- TiHf2Ca3As6 in C2/m: r2SCAN interband ε2 at 0.5 eV 2.3, interband ε2 at 0.75 eV 5.9, interband ε2 at 1 eV 16, interband ε2 at 1.25 eV 20, interband ε2 at 1.5 eV 17, interband ε2 at 2 eV 11
- ZnRhRuSb in F-43m: r2SCAN interband ε2 at 0.5 eV 31, interband ε2 at 0.75 eV 30, interband ε2 at 1 eV 26, interband ε2 at 1.25 eV 23, interband ε2 at 1.5 eV 20, interband ε2 at 2 eV 24
- Ag2Pd8Sc in C2/m: r2SCAN interband ε2 at 3 eV 13, interband ε2 at 5 eV 5.6
- Au5RhY6 in Immm: r2SCAN interband ε2 at 3 eV 6.7, interband ε2 at 5 eV 8.1